| Formula | Symmetry | Functional | Remark | Result |
|---|---|---|---|---|
| Nb$_{2}$WO$_{6}$ | C222, #21 | MACE-MPA-0 (machine-learned potential) | - | unit cell volume (Z = 2) 369.0 Å³; volume per atom 20.50 Å³ |
| MoTaSe$_{4}$ | P$\bar{6}$m2, #187 | r2SCAN+D3(BJ) | - | unit cell volume 127.3 Å³; number of formula units Z 1 |
| Mo$_{3}$KSe$_{3}$ | P6$_{3}$/m, #176 | r2SCAN+rVV10 | - | unit cell volume (Z = 2) 316.3 Å³ |
| KCsSe | F$\bar{4}$3m, #216 | r2SCAN | - | unit cell volume (12 atoms) 537.8 Å³ |
| HfTaC$_{2}$ | P$\bar{6}$m2, #187 | RPBE | - | unit cell volume 47.92 Å³; number of formula units Z 1 |
| 1T-zirconium disulfide | - | r2SCAN+D4 | - | unit cell volume 69.60 Å³; number of atoms in the cell 3 |
| K3RbCu2Au2Cl4Br8 | P-4m2, no. 115 | r2SCAN | - | unit cell volume 589.3 Å³; number of formula units Z 1 |
| CdSmCsTe$_{3}$ | Cmcm, #63 | PBE | - | unit cell volume (24 atoms) 962.4 Å³; volume per atom 40.10 Å³ |
| Ti$_{5}$Te$_{6}$Se$_{2}$ | C2/m, #12 | PBEsol | - | unit cell volume (Z = 2) 618.6 Å³ |
| TiTa$_{3}$CN$_{3}$ | Pm, #6 | PET-OMAD-S (machine-learned potential) | - | unit cell volume (8 atoms) 84.26 Å³ |
| Cd$_{5}$Ru$_{6}$P | Immm, #71 | MACE-MPA-0 (machine-learned potential) | - | unit cell volume (Z = 2) 397.2 Å³; volume per atom 16.55 Å³ |
| Cr$_{4}$MgCaO$_{8}$ | F$\bar{4}$3m, #216 | MACE-MPA-0 (machine-learned potential) | not the ground state | unit cell volume 647.1 Å³; number of formula units Z 4 |
| Ba$_{2}$P | Fd$\bar{3}$m, #227 | PET-OMAD-S (machine-learned potential) | - | unit cell volume 2247 Å³; number of atoms in the cell 48 |
| calcium carbonate | Imm2, #44 | PBEsol | - | unit cell volume (Z = 2) 117.4 Å³; volume per atom 11.74 Å³ |
| Ta2WTi | P4/mmm | EAM (force field) | - | unit cell volume (Z = 1) 68.94 Å³ |
| manganese gallium nitride | Pm$\bar{3}$m, #221 | r2SCAN | - | unit cell volume (5 atoms) 63.40 Å³ |
| VInO3 | R3c | MACE-MPA-0 (machine-learned potential) | - | unit cell volume (hexagonal axes) 352.3 Å³; number of formula units Z 6 |
| AgAu$_{2}$Cu$_{2}$ | C2/c, #15 | PBEsol | - | unit cell volume 295.9 Å³; number of atoms in the cell 20 |
| FeZrHf$_{5}$As$_{2}$ | Amm2, #38 | PET-OMat-S (machine-learned potential) | - | unit cell volume 340.4 Å³; number of atoms in the cell 18 |
| Mn$_{2}$Rb$_{3}$As$_{2}$F$_{13}$ | C2/m, #12 | r2SCAN+U | - | unit cell volume 632.8 Å³; number of formula units Z 2 |
| Sn$_{2}$Au$_{4}$CaBa | R$\bar{3}$m, #166 | r2SCAN | - | unit cell volume (hexagonal axes) 590.4 Å³; number of formula units Z 3; volume per atom 24.60 Å³ |
| beta′-ZnAu | - | PBEsol | - | unit cell volume (Z = 1) 30.62 Å³ |
| Sn$_{2}$CoNiPd$_{4}$ | Pmmm, #47 | SevenNet-0 (machine-learned potential) | - | unit cell volume 123.5 Å³; number of atoms in the cell 8 |
| β-AgI | P63mc | SCAN | - | unit cell volume 139.9 Å³; number of formula units Z 2 |